DFT results

Formula	Symmetry	Case	Theory	Remark	Result
delafossite AgO₂Sc	-	free holes	r2SCAN+SOC	-	absolute Seebeck coefficient S(T = 900 K) at doping level N = 1e+18 cm⁻³ 830 uV/K; absolute Seebeck coefficient S(T = 900 K) at doping level N = 1e+19 cm⁻³ 632 uV/K; absolute Seebeck coefficient S(T = 900 K) at doping level N = 1e+20 cm⁻³ 434 uV/K; absolute Seebeck coefficient S(T = 900 K) at doping level N = 1e+21 cm⁻³ 240 uV/K
B₂IrN₂NiY₂	P4̄m2	-	r²SCAN	-	density of states at the Fermi energy 0.32 per eV per atom
(011)-oriented Ge₃Nb₃Sc₂ surface	Amm2	-	r²SCAN	-	specific surface energy 1.92 J/m2
AlMoSi	P3₂12	-	r²SCAN	-	enthalpy of formation -0.41 eV/atom
ordered Si₀.₃₇₅Ge₀.₆₂₅O₂	P1	at 6 GPa	TPSS	-	directionally averaged hole effective mass (harmonic mean) 3.733 m0
Ca₂FO₃Sc	P4/nmm	-	MS-PBEl	-	enthalpy of formation -3.22 eV/atom
F₃O₂V₂	P1̄	-	r2SCAN+U and HSE06	-	band center of the strongest IR absorption 535 1/cm; IIR of the strongest band 1444 km/mol; combined IR intensity of all vibrational modes 6509 km/mol; highest polar longitudinal optical phonon frequency 861 1/cm
CuHf₄Mn	P4/mmm	-	PBEsol	-	volume per atom 17.7 Å³/atom
AsGd₂O₈V	I4̄m2	-	r²SCAN	-	Bader partial charge averaged over Gd sites 2.27 e; Bader partial charge averaged over V sites 2.27 e; Bader partial charge averaged over As sites 2.84 e; Bader partial charge averaged over O sites -1.21 e
(112̄0)-oriented Al₂In₂N₃P surface	P3m1	6.8 Å film	HSE06	-	E_vac − E_VBM 5.30 eV
Al₆As₃In₂Sb₅	P3m1	-0.5% biaxial strain in the (0001) plane	r²SCAN	-	median energy of optical excitations 4.026 eV; strain energy 0.571 meV atom⁻¹; ⟨σ∥⟩ (tension positive) -0.650 GPa
CuFeI₄	C2	neutral V_I center (site 2 of 2), 36-atom cell, from the pure elements	r²SCAN	doubtful: it includes the strain energy of another functional's geometry	E_f 1.70 eV
indium vanadate	Cmcm	electron carriers	r2SCAN+SOC	-	absolute Seebeck coefficient S(T = 300 K) at doping level N = 1e+18 cm⁻³ -670 uV/K; absolute Seebeck coefficient S(T = 300 K) at doping level N = 1e+19 cm⁻³ -472 uV/K; absolute Seebeck coefficient S(T = 300 K) at doping level N = 1e+20 cm⁻³ -276 uV/K; absolute Seebeck coefficient S(T = 300 K) at doping level N = 1e+21 cm⁻³ -105 uV/K
C8H2Cl4O4	C2/m	at 6 GPa	HSE06+D3	-	distance from Cl to its farthest first-shell neighbor 1.685 angstrom; ΔV/V0 -23.85 %
(311)-oriented MnZn₂ surface	Fd3̄m	-	r²SCAN	-	WF 4.31 eV
Ge₃MgPt₄Sr₂	P4̄m2	-	r²SCAN	metallic, and in good metals electrons carry most of the heat	bulk modulus divided by modulus of rigidity 4.60; longitudinal speed of sound 3.65 km/s; transverse sound velocity 1.50 km/s; average elastic wave velocity vm 1.69 km/s; TD 186 K; minimum lattice thermal conductivity 0.50 W m⁻¹ K⁻¹